Q: What does r²SCAN give for Al₂BiLaO₆ (space group Imm2)?
A: The formation energy is -2.9 eV atom⁻¹.

Task: estimate the Boltzmann equation in the hybrid HSE06 result for Cd₅Cu₂Cs₄S₈ (space group C2) (temperature: 300).
Answer: direction-averaged lattice thermal conductivity κ_lat at 300 K from the HSE06 phonon BTE 0.41 W/m-K, HSE06-BTE phonon thermal conductivity at 300 K, minimised over all directions 0.26 W/m-K, lattice thermal conductivity anisotropy ratio κ_max/κ_min at 300 K (BTE, HSE06) 1.92, mean phonon Γ/ω (HSE06, 300 K) 5.7 % and off-diagonal share of the phonon thermal conductivity at 300 K calculated with HSE06 42 %

Task: estimate the PET-OMat-S (machine-learned potential) result for Al₅NAs₂P₂ (space group R3m).
Answer: formation energy -0.5 eV atom⁻¹

Task: estimate the r²SCAN result for ZrRh2Cu (space group Fm-3m).
Answer: reflectance trough wavelength 620 nm and reflectance at the dip 47 %

Q: What does r²SCAN+rVV10 give for Ca₅SrSe₆ (space group C2/m)?
A: The average on-site IFC (Sr) is 96 N/m, the average on-site IFC (Ca) is 77 N/m and the average on-site IFC (Se) is 85 N/m.

Q: What does r²SCAN with HSE06 band edges give for the Ti₃Pd₅/AlGaSb₂(001) interface (remark: this method failed its lab check)?
A: The Schottky barrier height for electrons is 0.53 eV and the Schottky barrier height for holes is 0.32 eV.

When SrN6 (Fddd) is measured, the formation enthalpy is 8.8 kJ/mol, or 0.013 eV/atom (298 K).
Q: What does r²SCAN+rVV10 give for SrN₆ (space group Fddd)?
A: The formation energy is -0.3 eV atom⁻¹.

Q: What does r²SCAN+rVV10 give for AcPbO₂Cl (space group I4mm)?
A: The E(VB) − E(VB−1) is 0.85 eV.

Q: What does HSE06 with spin–orbit coupling give for Rb3Au7 (space group Cmmm)?
A: The thermoelectric power of the undoped crystal parallel to the c axis at 300 K is -4 uV/K, the thermoelectric power of the undoped crystal parallel to the c axis at 600 K is -7 uV/K and the thermoelectric power of the undoped crystal parallel to the c axis at 900 K is -7 uV/K.

Q: What does r²SCAN give for K2ScBiTe4 (space group P2/m)?
A: The one-third of the trace of the high-frequency dielectric tensor is 8.375 and the polarization-averaged long-wavelength refractive index is 2.894.

Q: What does r²SCAN give for Mg₇Sc₆ (space group R3̄m)?
A: The maximum ρλ over the transport axes is 22.0 ×10⁻¹⁶ Ω m².

Task: estimate the r²SCAN+rVV10 result for Bi₂MgYbRb₂ (space group P4̄m2).
Answer: 4p-projected electron count per Rb site in the occupied bands 6.0, VBM-referenced center of mass of the occupied Rb 4p partial DOS -13.10 eV, 5d-projected electron count per Yb site in the occupied bands 1.8, 4f-projected electron count per Yb site in the occupied bands 13.9, VBM-referenced center of mass of the occupied Yb 4f partial DOS -0.05 eV and 6s-projected electron count per Bi site in the occupied bands 1.7

Q: What does GGA-PBEsol give for Ru₂ScGeP (space group I4mm)?
A: The lowest zone-center optical phonon frequency (negative if imaginary) is 129.9 cm^-1.

Q: What does r²SCAN+rVV10 give for EuTeO₃I (space group P2₁/c)?
A: The calculated band gap is 0.2 eV.

Q: What does r²SCAN give for BaPtUO6 (space group P-31c)?
A: The m*_DOS (electrons) is 21 m0, the conduction band effective density of states N_c at 300 K is 2.4e+21 cm⁻³, the splitting between the lowest and second-lowest conduction bands is 0.00 eV, the hole effective mass m_h* is 1.8 m0, the effective hole mass for density of states calculations is 2.8 m0 and the effective density of states in the valence band at 300 K is 1.2e+20 cm⁻³.

Task: estimate the HSE06 with spin–orbit coupling result for electrons in Ga₂BiS₄ (space group P4/nnc).
Answer: maximum power factor per unit relaxation time (PF/τ) at 300 K 6.4 ×10¹⁰ W/(m K² s), maximum power factor per unit relaxation time (PF/τ) at 600 K 6.4 ×10¹⁰ W/(m K² s) and maximum power factor per unit relaxation time (PF/τ) at 900 K 5.3 ×10¹⁰ W/(m K² s)

Task: estimate the r²SCAN+rVV10 result for stannite Cu2ZnSiTe4 (space group I-42m) (at 300 K).
Answer: κ_ph ∥ a 10 W/m-K, LTC along the b-axis 10 W/m-K and c-axis lattice thermal conductivity 8.1 W/m-K

Q: What does r²SCAN and r²SCAN+rVV10 give for GeOSe (space group P2₁/c)?
A: The maximum polar-mode LO frequency ω_LO is 926 cm^-1.

Task: estimate the r²SCAN result for the (100) GaCo₄Y₄ surface (space group C2/m) (outermost layer Y, subsurface Y and Co).
Answer: vacuum work function 2.6 eV

Task: estimate the r²SCAN result for Ta₂CaLi₂O₇ (space group I4/mmm).
Answer: Pugh ratio (K/G) 1.42, speed of longitudinal sound waves 6.15 km s⁻¹, S-wave velocity V_S 3.70 km s⁻¹, average sound velocity 4.09 km s⁻¹, characteristic Debye temperature Θ 537 K and lower limit of lattice thermal conductivity 1.5 W/m-K

Q: What does HSE give for Sr₂SH₂ (space group I4/mmm)?
A: The mean atomic volume is 19 Å3/atom.

Q: What does GGA-PBEsol give for SnAlTa₃Zr (space group Amm2) (2 + 2 superlattice)?
A: The mean atomic volume is 19 Å3/atom.

Q: What does r²SCAN give for GaFe₂Y₆ (space group Immm)?
A: The 4d-projected electron count per Y site in the occupied bands is 2.1, the occupied Y 4d band center relative to the Fermi level is -1.35 eV, the 3d-projected electron count per Fe site in the occupied bands is 6.8, the occupied Fe 3d band center relative to the Fermi level is -2.18 eV, the 4s-projected electron count per Ga site in the occupied bands is 1.2 and the occupied Ga 4s band center relative to the Fermi level is -6.10 eV.

Q: What does r²SCAN give for the (110) surface of Rh8Ir (space group I4/mmm)?
A: The vacuum work function is 5.1 eV.

Task: estimate the r²SCAN+U result for MoAlO₄ (space group Cmmm) (at 600 K).
Answer: κ_lat 9.9 W/m-K, lattice contribution to thermal conductivity in the isotopically pure limit 10 W/m-K, lattice thermal conductivity at a crystallite size of 100 nm 7.7 W/m-K, phonon thermal diffusivity 2.6 mm²/s, volumetric heat capacity at constant volume 3.74 MJ/(m³ K) and heat-capacity-weighted anharmonic linewidth-to-frequency ratio in percent 3.8

Q: What does HSE06+D3(BJ) give for Al₂RaBr₆ (space group R3) (on the lattice of RaGa2Br6) (remark: without LO-TO splitting)?
A: The highest Γ-point phonon frequency is 468 cm^-1.

Task: estimate the r²SCAN result for Sr6MgZn5 (space group Cmmm).
Answer: reflectance at 450 nm 61 %, reflectance at 550 nm 60 %, reflectance at 633 nm 58 % and reflectance at 650 nm 58 %

Q: What does PBEsol+D3 give for beta-C₂H₂O₄ (at 4 GPa)?
A: The lowest zone-center optical phonon frequency (negative if imaginary) is 118.0 cm^-1.

Task: estimate the r²SCAN result for Sc2In3Al (space group Cmmm).
Answer: second-order elastic constant C44 56.0 GPa, second-order elastic constant C55 48.8 GPa and second-order elastic constant C66 49.7 GPa

Q: What does r²SCAN give for HfPbS₃ (space group Pnma)?
A: The Pugh ratio (K/G) is 1.56, the speed of longitudinal sound waves is 3.01 km s⁻¹, the S-wave velocity V_S is 1.77 km s⁻¹, the average sound velocity is 1.96 km s⁻¹, the characteristic Debye temperature Θ is 202 K and the lower limit of lattice thermal conductivity is 0.43 W/m-K.

Q: What does HSE give for an O self-interstitial (Oᵢ) in Al₂Y₄O₉ (space group P2₁/c)?
A: The (+2/+1) thermodynamic transition level above the valence band edge is 0.74 eV, the (+2/+1) thermodynamic transition level below the conduction band edge is 5.30 eV, the (+1/0) thermodynamic transition level above the valence band edge is 0.91 eV, the (+1/0) thermodynamic transition level below the conduction band edge is 5.12 eV, the (0/-2) thermodynamic transition level above the valence band edge is 2.37 eV and the (0/-2) thermodynamic transition level below the conduction band edge is 3.66 eV.

Q: What does DFT-LDA give for Cd₂CaSr (space group Fm3̄m)?
A: The lowest zone-center optical phonon frequency (negative if imaginary) is 61.32 cm^-1.